Simulation summary

Ba-In-Al-Ga compound Ba2In5AlGa2 (space group P-4m2) / r²SCAN / volume of the unit cell 271.6 Å³ / number of formula units Z 1
gold germanide (Au3Ge) (space group Fm-3m) / PET-OMat-S (machine-learned potential) / unit cell volume 291.3 Å³ / number of atoms in the cell 16
Ga3AlAsBi3 (space group Pmm2) / PET-OMat-S (machine-learned potential) / cell volume V 247.0 Å³ / number of formula units Z 1
rock-salt HfC (space group Fm-3m) / vdW-DF-cx / volume of the unit cell 98.67 Å³ / number of formula units Z 4 / volume per atom 12.33 Å³
Te5Se (space group P1) / PBEsol / unit cell volume 181.7 Å³ / number of atoms in the cell 6
Ni-Cu compound NiCu (space group P-6m2) / LDA / volume of the unit cell (Z = 1) 20.89 Å³
NdSbTe (space group P4/nmm) / PBEsol / cell volume (6 atoms) 172.9 Å³ / volume per atom 28.81 Å³
hafnium iron nickel arsenide (Hf4FeNiAs2) (space group Pm) / r2SCAN+rVV10 / unit cell volume (8 atoms) 135.8 Å³
Be2Ge2As3P (space group C2) / r²SCAN / volume of the conventional unit cell 306.6 Å³ / number of formula units Z 2
Na3Bi2PS6 (space group P-3m1) / PBE / conventional cell volume 271.7 Å³ / number of formula units Z 1 / volume per atom 22.64 Å³
calcium nickel germanide (Ca2Ni3Ge2) (space group Pmma) / r²SCAN / unit-cell volume 249.3 Å³ / number of atoms in the cell 14 / volume per atom 17.81 Å³
Cd3HgSe4 (space group R3m) / PET-OMat-S (machine-learned potential) / volume of the unit cell (hexagonal axes) 723.0 Å³ / number of formula units Z 3 / volume per atom 30.13 Å³
NiCoPtAl3 (space group P4mm) / PBEsol / cell volume (6 atoms) 74.59 Å³
Ge2TeSe (space group Pm) / r2SCAN+rVV10 / volume of the conventional unit cell 101.9 Å³ / number of atoms in the cell 4 / volume per atom 25.48 Å³
Pd-Cu compound Pd4Cu (space group Fmmm) / r²SCAN / cell volume 285.2 Å³ / number of atoms in the cell 20 / volume per atom 14.26 Å³
rutile VO2 / r²SCAN / volume of the unit cell (Z = 2) 58.58 Å³
RaB2S4 (space group P4/n) / r2SCAN+rVV10 / unit cell volume 299.2 Å³ / number of atoms in the cell 14 / volume per atom 21.37 Å³
In2Al5P5Sb2 (space group R3m) / r²SCAN / unit cell volume (hexagonal axes, 42 atoms) 1024 Å³
cobalt molybdenum silicide (Co6MoSi6) (space group P6/mmm) / PET-OMat-S (machine-learned potential) / unit-cell volume (13 atoms) 151.8 Å³ / volume per atom 11.68 Å³
NbW4Ge3Si7 (space group Cm) / PET-OMat-S (machine-learned potential) / unit cell volume 431.7 Å³ / number of formula units Z 2
lanthanum ruthenium zinc phosphide (La3Ru2Zn2P) (space group I4/mmm) / PBEsol / unit cell volume (16 atoms) 348.5 Å³ / volume per atom 21.78 Å³
Sr2Cu(AsO4)2 (space group C2/m) / r2SCAN+U / unit cell volume (26 atoms) 400.1 Å³
InTeF7 (space group P1) / r2SCAN+rVV10 / unit cell volume 122.0 Å³ / number of formula units Z 1
PbSe2O5 (space group P21/c) / r2SCAN+rVV10 / unit cell volume 488.3 Å³ / number of formula units Z 4
TlMg7RhSn15O40 (space group Pm) / r²SCAN / unit-cell volume (Z = 1) 839.7 Å³
NaCuHgSiSSe3 (space group P1) / HSE06 / volume of the unit cell 194.5 Å³ / number of atoms in the cell 8 / volume per atom 24.31 Å³
yttrium palladium silicide (YPd5Si) (space group P4/mmm) / HISS / volume of the conventional unit cell 113.5 Å³ / number of formula units Z 1
WOBr3 (space group C2/m) / r2SCAN+rVV10 / volume of the unit cell 497.1 Å³ / number of atoms in the cell 20
Pd-Pt-Al compound Pd2PtAl (space group P4/mmm) / PET-OMAD-S (machine-learned potential) / unit cell volume (Z = 1) 57.10 Å³
niobium molybdenum sulfide (NbMoS4) (space group P-6m2) / PBE+D3(BJ) / volume of the conventional unit cell (6 atoms) 107.5 Å³ / volume per atom 17.92 Å³
thorium palladium silicide (ThPd2Si2) (space group I4/mmm) / r²SCAN / cell volume V (10 atoms) 178.4 Å³
Ru-Co-Cu-Al compound RuCoCuAl (space group F-43m) / PBEsol / volume of the conventional unit cell (Z = 4) 193.7 Å³ / volume per atom 12.10 Å³